DFT results

r2SCAN run on Ni5GaAl2 (Cmmm) finished: formation energy relative to the convex hull = 0.0 meV per atom, energy of cohesion = 4.66 eV/atom, N(E_F) = 0.48 per eV per atom, band value of the electronic specific heat coefficient = 9.12 mJ/(mol K²), ρ_calc = 7.61 g/cm3
r2SCAN run on Ni4RhPt5 (P4/mmm) finished: formation energy relative to the convex hull = 7 meV per atom, energy of cohesion = 5.36 eV/atom, N(E_F) = 0.99 per eV per atom, band value of the electronic specific heat coefficient = 23.4 mJ/(mol K²), ρ_calc = 16.23 g/cm3, spin-orbit-corrected formation energy per atom = -0.104 eV/atom
r2SCAN run on YZrAs (P4/nmm) finished: formation energy relative to the convex hull = 73 meV per atom, energy of cohesion = 5.36 eV/atom, N(E_F) = 0.53 per eV per atom, band value of the electronic specific heat coefficient = 3.78 mJ/(mol K²), ρ_calc = 6.29 g/cm3
r2SCAN run on Ga3PAsSb (Cm) finished: frequency of the lowest Γ-point optical mode (negative values denote imaginary frequencies) = 67.32 cm^-1, coefficient of linear expansion at 300 K averaged over the three principal axes = 5.907 ×10⁻⁶ K⁻¹, thermodynamic Grüneisen parameter γ_th at 300 K = 0.762, isobaric heat capacity at 300 K = 138.36 J/(mol K), S(298.15 K) = 193.02 J/(mol K)
r2SCAN run on Sr3Ni2Ge3 (Cmcm) finished: formation energy relative to the convex hull = 113 meV per atom, energy of cohesion = 3.77 eV/atom, N(E_F) = 0.72 per eV per atom, band value of the electronic specific heat coefficient = 13.60 mJ/(mol K²), ρ_calc = 5.38 g/cm3
r2SCAN run on Ti4AuZnN2 (P-6m2) finished: formation energy relative to the convex hull = 42 meV per atom, energy of cohesion = 5.33 eV/atom, N(E_F) = 0.38 per eV per atom, band value of the electronic specific heat coefficient = 7.12 mJ/(mol K²), ρ_calc = 7.59 g/cm3, spin-orbit-corrected formation energy per atom = -1.188 eV/atom
r2SCAN run on Y2ScZn (Imm2) finished: formation energy relative to the convex hull = 46 meV per atom, energy of cohesion = 3.60 eV/atom, N(E_F) = 0.95 per eV per atom, band value of the electronic specific heat coefficient = 8.96 mJ/(mol K²), ρ_calc = 4.65 g/cm3
PBEsol+DMFT run on Y3NiAl3Ge2 (P-62m) finished: Sommerfeld coefficient γ = 9.711 mJ/(mol K²)
PBEsol+DMFT run on Hf3ZrTi2N6 (P4/mmm) finished: Sommerfeld coefficient γ = 12.16 mJ/(mol K²)
PBEsol+DMFT run on Ni7Ag (Fmm2) finished: Sommerfeld coefficient γ = 218.24 mJ/(mol K²)
r2SCAN run on Sr2PdPt3As4 (P-4m2) finished: formation energy relative to the convex hull = 54 meV per atom, energy of cohesion = 4.48 eV/atom, N(E_F) = 0.59 per eV per atom, band value of the electronic specific heat coefficient = 13.8 mJ/(mol K²), ρ_calc = 9.69 g/cm3, spin-orbit-corrected formation energy per atom = -0.846 eV/atom
r2SCAN, harmonic, at constant volume run on SrLu3AlSiO9 (P21/c) finished: harmonic heat capacity C_V at 298 K (r2SCAN) = 278 J/(mol K)
PET-OMAD-S (machine-learned potential) run on NiCuSb2 (P-3m1) finished: S(298.15 K) = 152.32 J/(mol K)
PBEsol+DMFT run on Zr2VC3 (P-3m1), fixed Ta2VC3 cell finished: Sommerfeld coefficient γ = 6.780 mJ/(mol K²)
r2SCAN run on CaLaInSn (F-43m) finished: formation energy relative to the convex hull = 130 meV per atom, energy of cohesion = 3.58 eV/atom, N(E_F) = 0.57 per eV per atom, band value of the electronic specific heat coefficient = 5.36 mJ/(mol K²), ρ_calc = 5.76 g/cm3, spin-orbit-corrected formation energy per atom = -0.665 eV/atom
r2SCAN run on Tl2PaW3O12 (R-3m) finished: formation energy relative to the convex hull = 52 meV per atom, energy of cohesion = 6.17 eV/atom, N(E_F) = 0.27 per eV per atom, band value of the electronic specific heat coefficient = 11.3 mJ/(mol K²), ρ_calc = 7.77 g/cm3, spin-orbit-corrected formation energy per atom = -2.344 eV/atom
r2SCAN run on BaMgAlSn2 (I-4m2) finished: formation energy relative to the convex hull = 51 meV per atom, energy of cohesion = 3.22 eV/atom, N(E_F) = 0.41 per eV per atom, band value of the electronic specific heat coefficient = 4.85 mJ/(mol K²), ρ_calc = 4.97 g/cm3, spin-orbit-corrected formation energy per atom = -0.450 eV/atom
r2SCAN+rVV10 run on AgNb2Te4 (Pm) finished: formation energy relative to the convex hull = 21 meV per atom, energy of cohesion = 4.27 eV/atom, N(E_F) = 0.43 per eV per atom, band value of the electronic specific heat coefficient = 7.14 mJ/(mol K²), ρ_calc = 7.37 g/cm3, spin-orbit-corrected formation energy per atom = -0.443 eV/atom
r2SCAN run on Zr2Co (I4/mcm) finished: vibrational contribution to the entropy at 50 K = 9.9 J/(mol K), vibrational contribution to the entropy at 100 K = 36.6 J/(mol K), vibrational contribution to the entropy at 200 K = 79.2 J/(mol K), vibrational contribution to the entropy at 298 K = 107.1 J/(mol K), vibrational contribution to the entropy at 600 K = 158.1 J/(mol K), vibrational contribution to the entropy at 1000 K = 196.2 J/(mol K)
r2SCAN run on CaMnRhSi2 (I-4m2) finished: formation energy relative to the convex hull = 28 meV per atom, energy of cohesion = 4.76 eV/atom, N(E_F) = 0.36 per eV per atom, band value of the electronic specific heat coefficient = 4.20 mJ/(mol K²), ρ_calc = 5.08 g/cm3
r2SCAN run on Ba3In2Ga3 (P63/mmc) finished: formation energy relative to the convex hull = 50 meV per atom, energy of cohesion = 2.97 eV/atom, N(E_F) = 0.40 per eV per atom, band value of the electronic specific heat coefficient = 7.60 mJ/(mol K²), ρ_calc = 5.78 g/cm3
r2SCAN+U run on ZnCr3(SO4)6 (R3) finished: formation energy relative to the convex hull = 18 meV per atom, N(E_F) = 0.20 per eV per atom, band value of the electronic specific heat coefficient = 16.0 mJ/(mol K²), ρ_calc = 3.12 g/cm3
r2SCAN+rVV10 run on Ag3MgCl8 (C2/m) finished: formation energy relative to the convex hull = 21 meV per atom, energy of cohesion = 2.79 eV/atom, N(E_F) = 0.38 per eV per atom, band value of the electronic specific heat coefficient = 10.8 mJ/(mol K²), ρ_calc = 3.75 g/cm3
r2SCAN run on InSiO3 (P-31m) finished: heat capacity C_v at 50 K = 11.0 J/(mol K), heat capacity C_v at 100 K = 28.0 J/(mol K), heat capacity C_v at 200 K = 59.5 J/(mol K), heat capacity C_v at 298 K = 82.5 J/(mol K), heat capacity C_v at 600 K = 110.5 J/(mol K), heat capacity C_v at 1000 K = 119.0 J/(mol K)
r2SCAN run on TaNb2Ru5B2 (P4/mbm) finished: formation energy relative to the convex hull = 0.0 meV per atom, energy of cohesion = 7.02 eV/atom, N(E_F) = 0.19 per eV per atom, band value of the electronic specific heat coefficient = 4.5 mJ/(mol K²), ρ_calc = 11.18 g/cm3, spin-orbit-corrected formation energy per atom = -0.556 eV/atom
r2SCAN run on RhPtGa4 (P4/mmm) finished: formation energy relative to the convex hull = 52 meV per atom, energy of cohesion = 4.30 eV/atom, N(E_F) = 0.39 per eV per atom, band value of the electronic specific heat coefficient = 5.46 mJ/(mol K²), ρ_calc = 9.37 g/cm3, spin-orbit-corrected formation energy per atom = -0.543 eV/atom
r2SCAN run on MgAg5Au5 (P-1) finished: formation energy relative to the convex hull = 99 meV per atom, energy of cohesion = 3.10 eV/atom, N(E_F) = 0.24 per eV per atom, band value of the electronic specific heat coefficient = 6.4 mJ/(mol K²), ρ_calc = 12.83 g/cm3, spin-orbit-corrected formation energy per atom = -0.090 eV/atom
PBEsol+DMFT at 600 K with a fixed double counting run on Ir3Sn7 (Im-3m) finished: magnetic-ion contribution to the states at the poorer edge of the DMFT gap (0 if there is no gap or a wide band sets it) = 0.00 %, electronic heat capacity coefficient by DMFT = 4.39 mJ/(mol K²)
r2SCAN run on Sr3Pd7In2 (R-3m) finished: formation energy relative to the convex hull = 31 meV per atom, energy of cohesion = 3.90 eV/atom, N(E_F) = 0.40 per eV per atom, band value of the electronic specific heat coefficient = 11.3 mJ/(mol K²), ρ_calc = 8.25 g/cm3
r2SCAN+rVV10 run on amorphous As17Sb13Se44Te26 (remark: a learned potential made the glass) finished: phonon contribution to the entropy at 300 K = 5.52 k_B per atom, ZPE = 21.7 meV per atom
r2SCAN+rVV10 run on Na3TlBr6 (P21/c) finished: vibrational contribution to the entropy at 50 K = 98 J/(mol K), vibrational contribution to the entropy at 100 K = 218 J/(mol K), vibrational contribution to the entropy at 200 K = 374 J/(mol K), vibrational contribution to the entropy at 298 K = 470 J/(mol K), vibrational contribution to the entropy at 600 K = 642 J/(mol K), vibrational contribution to the entropy at 1000 K = 769 J/(mol K)
r2SCAN run on Ca2CoPt3Ge4 (P-4m2) finished: formation energy relative to the convex hull = 13 meV per atom, energy of cohesion = 4.87 eV/atom, N(E_F) = 0.41 per eV per atom, band value of the electronic specific heat coefficient = 9.6 mJ/(mol K²), ρ_calc = 9.24 g/cm3, spin-orbit-corrected formation energy per atom = -0.714 eV/atom